formula, symmetry, case, theory, result, observed
half-Heusler CoTiSb, F-43m, under uniaxial strain of -2% in the [110] direction, GGA-PBEsol, wavenumber of the lowest-lying optical phonon at the Brillouin zone centre (negative if imaginary) 236.0 cm⁻¹; direction-averaged lattice contribution to the thermal conductivity at 300 K 25.66 W/(m K); average lattice thermal conductivity of the isotopically pure crystal at 300 K 26.28 W/(m K), "CoTiSb (half-Heusler, F-43m): thermal conductivity 25 W/(m K) (323 K, undoped)"
NiSn3N, Cmcm, -, optPBE-vdW, volume 18 Å³ per atom, -
CaSe2, Pa-3, -, HSE06 hybrid DFT, calculated smallest direct gap 3.16 eV; calculated band gap including spin-orbit coupling 3.07 eV, -
Sn2O3, R-3, "C-on-O substitution, at the allowed chemical potentials that minimize its formation energy", r2SCAN+rVV10 with HSE06 band edges, formation energy with the Fermi level at midgap 3.76 eV, -